1. orthorhombic TiRhAs in Pnma: DFT-r2SCAN energy above the ground-state hull 53 meV per atom, cohesive energy (E_coh) 5.29 eV/atom, electronic DOS g(EF) 0.14 per eV per atom, unrenormalized Sommerfeld coefficient γ0 0.96 mJ/(mol K²), crystal density 8.36 g/cm³
2. monoclinic LaAg3Ga2 in C2/m: DFT-r2SCAN energy above the ground-state hull 81 meV per atom, cohesive energy (E_coh) 3.37 eV/atom, electronic DOS g(EF) 0.53 per eV per atom, unrenormalized Sommerfeld coefficient γ0 7.56 mJ/(mol K²), crystal density 8.05 g/cm³
3. rhombohedral La3Rh7Ir2 in R-3m: DFT-r2SCAN energy above the ground-state hull 50 meV per atom, cohesive energy (E_coh) 5.86 eV/atom, electronic DOS g(EF) 1.02 per eV per atom, unrenormalized Sommerfeld coefficient γ0 28.8 mJ/(mol K²), crystal density 11.55 g/cm³, DFT+SOC formation energy -0.528 eV/atom
4. rhombohedral Rb2NaMnI6 in R-3m: r2SCAN+U+rVV10 energy above the ground-state hull 94 meV per atom, electronic DOS g(EF) 0.35 per eV per atom, unrenormalized Sommerfeld coefficient γ0 8.2 mJ/(mol K²), crystal density 4.19 g/cm³, DFT+SOC formation energy -1.146 eV/atom
5. monoclinic ordered W0.5Mo0.5 in C2/m: DFT-r2SCAN energy above the ground-state hull 12 meV per atom, cohesive energy (E_coh) 6.79 eV/atom, electronic DOS g(EF) 0.43 per eV per atom, unrenormalized Sommerfeld coefficient γ0 1.03 mJ/(mol K²), crystal density 14.72 g/cm³, DFT+SOC formation energy 0.012 eV/atom
6. ZrCo3B in Pm-3m: DFT-r2SCAN energy above the ground-state hull 140 meV per atom, cohesive energy (E_coh) 5.49 eV/atom, electronic DOS g(EF) 0.28 per eV per atom, unrenormalized Sommerfeld coefficient γ0 3.30 mJ/(mol K²), crystal density 8.03 g/cm³
7. Fe2Ni9Sb in P4/mmm: DFT-r2SCAN energy above the ground-state hull 27 meV per atom, cohesive energy (E_coh) 4.58 eV/atom, electronic DOS g(EF) 0.55 per eV per atom, unrenormalized Sommerfeld coefficient γ0 15.5 mJ/(mol K²), crystal density 9.20 g/cm³, DFT+SOC formation energy -0.102 eV/atom
8. monoclinic Cs3In2H4 in C2/c: r2SCAN+rVV10 energy above the ground-state hull 72 meV per atom, cohesive energy (E_coh) 2.10 eV/atom, electronic DOS g(EF) 0.18 per eV per atom, unrenormalized Sommerfeld coefficient γ0 3.87 mJ/(mol K²), crystal density 3.86 g/cm³
9. hexagonal Mg3CuAl3Si2 in P-62m: DFT-r2SCAN energy above the ground-state hull 36 meV per atom, cohesive energy (E_coh) 3.37 eV/atom, electronic DOS g(EF) 0.29 per eV per atom, unrenormalized Sommerfeld coefficient γ0 6.21 mJ/(mol K²), crystal density 3.00 g/cm³
10. orthorhombic Y3CuGa2 in Pnma: DFT-r2SCAN energy above the ground-state hull 25 meV per atom, cohesive energy (E_coh) 4.22 eV/atom, electronic DOS g(EF) 0.67 per eV per atom, unrenormalized Sommerfeld coefficient γ0 9.42 mJ/(mol K²), crystal density 5.57 g/cm³
11. monoclinic NiRuIr3 in P2_1/m: DFT-r2SCAN energy above the ground-state hull 83 meV per atom, cohesive energy (E_coh) 6.42 eV/atom, electronic DOS g(EF) 1.19 per eV per atom, unrenormalized Sommerfeld coefficient γ0 14.05 mJ/(mol K²), crystal density 18.18 g/cm³, DFT+SOC formation energy 0.038 eV/atom
12. trigonal YPd3Cu8 in P3m1: DFT-r2SCAN energy above the ground-state hull 93 meV per atom, cohesive energy (E_coh) 4.17 eV/atom, electronic DOS g(EF) 0.38 per eV per atom, unrenormalized Sommerfeld coefficient γ0 10.8 mJ/(mol K²), crystal density 9.38 g/cm³
13. Zr2TiV in Fm-3m: DFT-r2SCAN energy above the ground-state hull 0.0 meV per atom, cohesive energy (E_coh) 5.22 eV/atom, electronic DOS g(EF) 0.71 per eV per atom, unrenormalized Sommerfeld coefficient γ0 6.72 mJ/(mol K²), crystal density 5.80 g/cm³
14. orthorhombic SrMg2Zn6 in Immm: DFT-r2SCAN energy above the ground-state hull 103 meV per atom, cohesive energy (E_coh) 1.67 eV/atom, electronic DOS g(EF) 0.38 per eV per atom, unrenormalized Sommerfeld coefficient γ0 8.01 mJ/(mol K²), crystal density 4.80 g/cm³
15. TiRh3Ga2 in P4/mmm: DFT-r2SCAN energy above the ground-state hull 92 meV per atom, cohesive energy (E_coh) 5.23 eV/atom, electronic DOS g(EF) 0.45 per eV per atom, unrenormalized Sommerfeld coefficient γ0 6.42 mJ/(mol K²), crystal density 9.85 g/cm³
16. hexagonal Y3Mg3PdCuZn in P-6: DFT-r2SCAN energy above the ground-state hull 3 meV per atom, cohesive energy (E_coh) 3.40 eV/atom, electronic DOS g(EF) 0.76 per eV per atom, unrenormalized Sommerfeld coefficient γ0 16.11 mJ/(mol K²), crystal density 4.85 g/cm³